First-principles data

Compound	Space group	Functional	Result
Al2 La8 Pd1	C2/m, #12	DFT (r2SCAN)	interband contribution to ε2 at 0.5 eV 89; interband contribution to ε2 at 0.75 eV 60; interband contribution to ε2 at 1 eV 45; interband contribution to ε2 at 1.25 eV 39; interband contribution to ε2 at 1.5 eV 35; interband contribution to ε2 at 2 eV 24
Ca1 In4 Mg1 Pd2	Amm2, #38	DFT (r2SCAN)	interband contribution to ε2 at 3 eV 13; interband contribution to ε2 at 5 eV 4.3
Pd2 Sn1 Sr1	Pnma, #62	DFT (r2SCAN)	interband contribution to ε2 at 3 eV 8.3; interband contribution to ε2 at 5 eV 4.5
Pt1 Tl2	I4/mcm, #140	DFT (r2SCAN)	interband contribution to ε2 at 3 eV 12; interband contribution to ε2 at 5 eV 6.1